{"formula": "cubic CaGeO3 perovskite", "sg": "Pm-3m, no. 221", "xc": "HSE06", "unit cell volume (5 atoms) [Å³]": 51.93, "volume per atom [Å³]": 10.39}
{"formula": "Mg2In2S5", "sg": "P-3m1, no. 164", "xc": "HSE06", "cell volume [Å³]": 211.8, "number of formula units Z": 1}
{"formula": "Sr2LaTaSe6", "sg": "R-3, no. 148", "xc": "r²SCAN", "cell volume V (hexagonal axes, 30 atoms) [Å³]": 903.0}
{"formula": "alpha-KNO3", "xc": "RPBE", "volume of the conventional unit cell [Å³]": 380.4, "number of formula units Z": 4, "volume per atom [Å³]": 19.02}